| Formula | Symmetry | Functional | Result |
|---|---|---|---|
| orthorhombic RbK₂AgO₂ | Pnnm | r2SCAN meta-GGA | ⟨V_Bader⟩(Rb) 28.0 Å^3; ⟨V_Bader⟩(K) 21.4 Å^3; ⟨V_Bader⟩(Ag) 31.5 Å^3; ⟨V_Bader⟩(O) 18.8 Å^3 |
| tetragonal YPd₇As₂ | I4/mmm | r2SCAN meta-GGA | ⟨V_Bader⟩(Y) 13.3 Å^3; ⟨V_Bader⟩(Pd) 18.1 Å^3; ⟨V_Bader⟩(As) 14.9 Å^3 |
| rhombohedral Y₃O₃Te | R3̄ | r2SCAN meta-GGA | ⟨V_Bader⟩(Y) 16.5 Å^3; ⟨V_Bader⟩(O) 15.3 Å^3; ⟨V_Bader⟩(Te) 39.6 Å^3 |
| AgZrTeO6 | C2/c | r2SCAN meta-GGA | ⟨V_Bader⟩(Ag) 17.0 Å^3; ⟨V_Bader⟩(Zr) 10.6 Å^3; ⟨V_Bader⟩(Te) 8.5 Å^3; ⟨V_Bader⟩(O) 14.1 Å^3 |